Computed values

compound	symmetry	functional	remark	result
NbNiAuZn	P4mm	r²SCAN	-	energy above hull 35 meV/atom; cohesive energy 4.20 eV/atom; states at Fermi level 0.68 per eV per atom; unenhanced Sommerfeld coefficient 6.40 mJ/(mol K²); density 11.74 g/cm³; formation energy with spin-orbit coupling -0.217 eV/atom
Rh5Sr2B4	Fmmm	r²SCAN	-	energy above hull 1 meV/atom; cohesive energy 5.69 eV/atom; states at Fermi level 0.41 per eV per atom; unenhanced Sommerfeld coefficient 10.7 mJ/(mol K²); density 7.76 g/cm³
NbPt2Be	P4/mmm	r²SCAN	-	energy above hull 0.0 meV/atom; cohesive energy 6.18 eV/atom; states at Fermi level 0.38 per eV per atom; unenhanced Sommerfeld coefficient 3.60 mJ/(mol K²); density 14.92 g/cm³; formation energy with spin-orbit coupling -0.768 eV/atom
RhMo2S2Se4	P3m1	PBEsol+DMFT	-	electronic heat capacity coefficient γ 6.912 mJ/(mol K²)
non-crystalline Te0.67Ge0.26Se0.07	-	r2SCAN+rVV10	a learned potential made the glass	vibrational entropy at 300 K 5.68 k_B per atom; zero-point energy 20.5 meV/atom
Al2Au4Ba3	C2/m	r²SCAN	-	energy above hull 37 meV/atom; cohesive energy 3.70 eV/atom; states at Fermi level 0.47 per eV per atom; unenhanced Sommerfeld coefficient 10.08 mJ/(mol K²); density 8.26 g/cm³; formation energy with spin-orbit coupling -0.715 eV/atom
FeTlS2	C2/m	PBEsol+DMFT	not the ground state	electronic heat capacity coefficient γ 7.432 mJ/(mol K²)
Zn4Au3PdBa2	P-4m2	r²SCAN	-	energy above hull 33 meV/atom; cohesive energy 2.98 eV/atom; states at Fermi level 0.47 per eV per atom; unenhanced Sommerfeld coefficient 11.0 mJ/(mol K²); density 9.22 g/cm³; formation energy with spin-orbit coupling -0.555 eV/atom
non-crystalline Al0.68Hf0.32O1.66	-	r2SCAN+rVV10	a learned potential made the glass	vibrational entropy at 300 K 1.88 k_B per atom; zero-point energy 82.8 meV/atom
Sn2NiPd2Au	P3m1	PBEsol+DMFT	-	electronic heat capacity coefficient γ 5.238 mJ/(mol K²)
Zn2Ti3O	P4_132	PBEsol+DMFT	-	electronic heat capacity coefficient γ 21.378 mJ/(mol K²)
Co3Mn	P6_3/mmc	PBEsol+DMFT	-	electronic heat capacity coefficient γ 36.936 mJ/(mol K²)